{"formula": "ordered Ga₀.₅Al₀.₅As", "sg": "#156", "xc": "HSE06@PBE", "calculated VBM–CBM gap [eV]": 1.4}
{"formula": "Cu₄Mg₅Na₂", "sg": "#139", "xc": "r2SCAN", "ρ_calc [g/cc]": 3.35, "formation energy ΔEcp relative to the most competing phases [meV per atom]": 78, "density of states at the Fermi energy [per eV per atom]": 0.36}
{"formula": "Zn₃YN₃", "sg": "#166", "xc": "HSE06", "atomic volume [Å³ per atom]": 12}
{"formula": "ordered MgS₀.₅Se₀.₅", "sg": "#156", "case": "4 GPa", "xc": "GW (G₀W₀@PBE)", "calculated VBM–CBM gap [eV]": 4.5}
{"formula": "RbTi3O5N", "sg": "Immm", "xc": "r2SCAN+rVV10", "calculated VBM–CBM gap [eV]": 2.5}
{"formula": "ZnGeTe₂", "sg": "#156", "xc": "HSE06", "calculated VBM–CBM gap [eV]": 1.5}
{"formula": "Cd₂SbI", "sg": "#33", "xc": "DD-r2SCANH with spin-orbit coupling", "excess of the smallest direct bandgap over the fundamental bandgap at the DD-r2SCANH level [eV]": 0.00}
{"formula": "ReMoW₂S₈", "sg": "#187", "case": "1.5 GPa", "xc": "LDA", "average DOS within approximately ±0.4 eV of the Fermi level [states/eV per atom]": 0.297}